{"compound": "BeGeB22As24", "space_group": "P-42m", "system": "temperature: 300", "method": "Boltzmann equation in r²SCAN+rVV10", "average phonon linewidth-to-frequency ratio at 300 K from the Boltzmann transport equation with r2SCAN [%]": 0.05, "off-diagonal share of the lattice thermal conductivity at 300 K from r2SCAN Boltzmann transport [%]": 0.28}
{"compound": "Nb3N", "space_group": "C2221", "method": "PBEsol", "bulk elastic modulus [GPa]": 228}
{"compound": "GaSiS3", "space_group": "P-31m", "method": "r²SCAN+rVV10", "C11 [GPa]": 157, "C12 [GPa]": 50.2, "C13 [GPa]": 7.2, "C33 [GPa]": 34.5, "C44 [GPa]": 5.1, "C15 [GPa]": 1.4}
{"compound": "Cu2Te2O5Br2", "space_group": "P-4", "system": "at 600 K", "method": "r2SCAN", "50% quantile of the κL-weighted phonon frequency distribution [cm^-1]": 27, "90% quantile of the κL-weighted phonon frequency distribution [cm^-1]": 212}
{"compound": "Y3Zr7Ir4", "space_group": "C2/m", "method": "r2SCAN", "plasma energy [eV]": 2.11, "root mean square (RMS) electron velocity on the Fermi surface [×10⁵ m/s]": 2.10, "ρ0λ product [×10⁻¹⁶ Ω m²]": 24.7, "minimum unscreened plasma frequency [eV]": 1.74, "Drude plasma energy (maximum over directions) [eV]": 2.47, "ρ × λ (best axis) [×10⁻¹⁶ Ω m²]": 18.0}
{"compound": "laurionite-type Ba(OH)Cl", "system": "free holes", "method": "HSE06 + spin-orbit coupling", "thermopower S with 1e+18 carriers/cm³ at 300 K [μV/K]": 690, "thermopower S with 1e+19 carriers/cm³ at 300 K [μV/K]": 492, "thermopower S with 1e+20 carriers/cm³ at 300 K [μV/K]": 300, "thermopower S with 1e+21 carriers/cm³ at 300 K [μV/K]": 125}
{"compound": "lanthanum niobium tantalum oxide glass (Nb/(La+Nb+Ta) = 0.37, Ta/(La+Nb+Ta) = 0.13)", "method": "r²SCAN+rVV10", "remark": "a learned potential made the glass", "Cahill-Pohl lower limit to the thermal conductivity at 300 K [W m⁻¹ K⁻¹]": 0.75, "high-temperature k_min from the Cahill model [W m⁻¹ K⁻¹]": 0.81, "longitudinal acoustic (LA) sound velocity vLA [km/s]": 4.37, "transverse sound speed cT [km/s]": 2.19}
{"compound": "Eu3Sc2Sb3O14", "space_group": "Cm", "method": "r2SCAN", "Eu-site μ_spin magnitude (incl. SOC) [μ_B]": 6.42, "net μ_spin (SOC) [μB per formula unit]": 19.90}